a learned potential, at 300 K with vibrations, on a structure that the potential relaxed and DFT didn't gives tetragonal Ni3CoO4 (#139) a volume at 300 K from a machine-learned potential including vibrational effects of 9.27 Å³/atom.